DFT results

Formula	Symmetry	System	Method	Remark	ΔE_f [eV/atom]
Al2PtRu2Ti	Cmmm	-	DFT (PBEsol)	-	-0.87
ZnSiSb2	I-42d	-	DFT-LDA	-	0.05
AgCu4Sr	F-43m	-	BLYP	-	-0.12
K4V2O19S4	P-1	-	r2SCAN meta-GGA	-	-1.98
Al2RhNb	P4/mmm	-	MS0	-	-0.79
Al4P2AsSb	R3m	-	PET-OMat-S (machine-learned potential)	-	-0.42
Sc8CO4N3	R-3m	-	r2SCAN meta-GGA	-	-2.63
VMo2S4Te2	P3m1	-	DFT-LDA	doubtful: it includes the strain energy of another functional's geometry	-0.75
Cs3KAs2O5	Cm	-	r2SCAN meta-GGA	-	-1.68
AlGa6Zn3Ge3N13	P63	-	r2SCAN meta-GGA	-	-0.54
ordered Hg0.2Cd0.8S0.2Se0.8	R3m	-	DFT (PBEsol)	-	-0.50
MnCa2As2	Ibam	-	r2SCAN meta-GGA	-	-1.17
ZrAsTe	Immm	-	r²SCAN+rVV10	-	-1.04
ordered Mg0.5Hg0.5Se	R3m	-	revTPSS	-	-0.72
HfTiIr2Cu2Ga2	P-4m2	-	DFT-LDA	doubtful: it includes the strain energy of another functional's geometry	-0.53
Ca3SnO5	P21/c	no spin	r2SCAN meta-GGA	-	-2.77
NaBrF6	R-3m	-	DFT (PBEsol)	-	-1.46
Cd2NF	I41/amd	-	HSE06 hybrid DFT	doubtful: it includes the strain energy of another functional's geometry	-0.51
Ga2MgTe4	I-4	-	r2SCAN meta-GGA	-	-0.60
AgGd3GeS7	P63	-	r2SCAN meta-GGA	-	-1.61
AlCu4Ti	Cmmm	-	PET-MAD-S 1.6 (machine-learned potential)	-	-0.20
Sn3S2Se2Te2	P3m1	-	TM	doubtful: it includes the strain energy of another functional's geometry	-0.35
In2AsSb	P-4m2	-	SCAN	-	-0.23
Ni2BC	Amm2	3 + 3 superlattice	DFT (PBEsol)	-	0.15